FeSeS in Pmn21, orthorhombic
functional: DFT-r2SCAN
remark: signs depend on the cell's orientation
piezoelectric charge constant (d15): 0.6 pC/N
piezoelectric charge constant (d24): -0.9 pC/N
piezoelectric charge constant (d31): 1.1 pC/N
piezoelectric charge constant (d32): 0.2 pC/N
piezoelectric charge constant (d33): 0.1 pC/N

Bi2OS2 in Cmc21, orthorhombic
functional: DFT-r2SCAN
remark: signs depend on the cell's orientation
piezoelectric charge constant (d15): -38.2 pC/N
piezoelectric charge constant (d24): 26.2 pC/N
piezoelectric charge constant (d31): -4.8 pC/N
piezoelectric charge constant (d32): 35.5 pC/N
piezoelectric charge constant (d33): -51.8 pC/N